Simulation summary

NaBa4YIr2O12 [R-3m] was studied in DFT (r2SCAN), where its computed band gap equals 0.61 eV.

SbNO [I212121] (-3% uniaxial strain along [001]) was studied in r2SCANh, where its computed band gap equals 2.39 eV.